formula  space group  theory  result
SrCr(PO4)2  P-1  r2SCAN+U  valence-band hole effective mass at an angle of 2° to a 2.0 m_e; hole effective mass at 12 degrees from the crystallographic c direction 6.0 m_e
rhombohedral BiMoF6  R-3  r2SCAN+U  hole effective mass mh* in the (001) plane 4.2 m_e; c-axis hole mass mh,c 2.6 m_e